First-principles data

HSE06 hybrid DFT predicts that monoclinic AcCs$_{2}$LaSe$_{4}$ in P2/m has a unit-cell volume of 301.0 Å³ and a number of formula units Z of 1.
HSE06 hybrid DFT gives monoclinic GaLaZn in C2/m a unit-cell volume (12 atoms) of 274.0 Å³.
r2SCAN meta-GGA gives rhombohedral BaO$_{8}$Se$_{2}$Tl$_{2}$ in R$\bar{3}$m a unit-cell volume (hexagonal axes, 39 atoms) of 664.3 Å³.
PET-OMat-S (machine-learned potential) gives tetragonal AuBr$_{4}$Cu$_{3}$ in I4/mmm a unit-cell volume (16 atoms) of 334.1 Å³.
HISS+SOC gives tetragonal Pt$_{2}$ScSn in P4/mmm a unit-cell volume of 70.21 Å³ and a number of atoms in the cell of 4.
r²SCAN+rVV10 predicts that TaBS in P-3m1 has a unit-cell volume (Z = 2) of 84.12 Å³ and a volume per atom of 14.02 Å³.
r2SCAN meta-GGA predicts that Ba2Ag4InSn3 in P-4m2 has a unit-cell volume (Z = 1) of 267.7 Å³.
PET-OMat-S (machine-learned potential) predicts that tetragonal CoCu$_{2}$ in I4/mmm has a unit-cell volume (6 atoms) of 69.11 Å³.